DFT results

With rVV10, we obtain for indium aluminum phosphide (InAlP₂) (No. 26) a unit cell volume of 189.0 Å³, a number of atoms in the cell of 8 and a volume per atom of 23.62 Å³. Calculations on the Ta-Ru-In compound TaRu₂In (No. 123) with PET-MAD-S 1.6 (machine-learned potential) yield a unit cell volume (Z = 1) of 65.16 Å³ and a volume per atom of 16.29 Å³. With r2SCAN+rVV10, we obtain for lanthanum scandium antimonide (LaScSb₂) (No. 166) a unit cell volume (hexagonal axes, 12 atoms) of 357.0 Å³. Calculations on indium gallium telluride (In₃GaTe₄) (No. 121) with r2SCAN+rVV10 yield a unit cell volume of 495.8 Å³ and a number of atoms in the cell of 16. Calculations on the Y-Al-Sn compound Y₆AlSn (No. 123) with PET-OMAD-S (machine-learned potential) yield a unit cell volume (8 atoms) of 212.0 Å³ and a volume per atom of 26.50 Å³. With r2SCAN+rVV10, we obtain for Na3LiBi4Se8 (R-3m) a unit cell volume (hexagonal axes) of 1239 Å³ and a number of atoms in the cell of 48. With SevenNet-l3i5 (machine-learned potential), we obtain for the La-Hf compound LaHf₃ (No. 187) a unit cell volume (Z = 1) of 101.4 Å³. Calculations on lithium zinc nitride (Li₄ZnN₂) (No. 166) with PET-OMAD-S+D3(BJ) (machine-learned potential) yield a unit cell volume (hexagonal axes, 21 atoms) of 201.2 Å³. With MACE-MPA-0 (machine-learned potential), we obtain for antifluorite Li2S (Fm-3m) a unit cell volume (Z = 4) of 188.2 Å³ and a volume per atom of 15.68 Å³. With MACE-MPA-0 (machine-learned potential), we obtain for mercury magnesium telluride (HgMgTe₂) (No. 186) a unit cell volume of 286.8 Å³, a number of formula units Z of 2 and a volume per atom of 35.85 Å³. Calculations on barium copper phosphide (BaCu₂P₂) (No. 139) with r²SCAN yield a unit cell volume (Z = 2) of 192.5 Å³. Calculations on indium gallium aluminum phosphide (InGa₄AlP₆) (No. 146) with GFN1-xTB (tight binding) yield a unit cell volume (hexagonal axes) of 817.2 Å³ and a number of formula units Z of 3. Calculations on lithium dysprosium telluride (LiDyTe₂) (No. 10) with r2SCAN+rVV10 yield a unit cell volume of 244.9 Å³, a number of formula units Z of 2 and a volume per atom of 30.61 Å³. Calculations on Nb2Ru3In (P4/mmm) with r²SCAN yield a unit cell volume of 96.13 Å³ and a number of formula units Z of 1. Calculations on AlB₄P₅ (No. 160) with TM yield a unit cell volume (hexagonal axes) of 387.5 Å³ and a number of atoms in the cell of 30. Calculations on silver bismuth oxide (AgBiO₃) (No. 12) with LDA yield a unit cell volume (Z = 4) of 293.8 Å³.